Computed values

## LiRh2Sb (Fm-3m)
r²SCAN+rVV10 results
unit cell volume: 228.5 Å³
number of formula units Z: 4
volume per atom: 14.28 Å³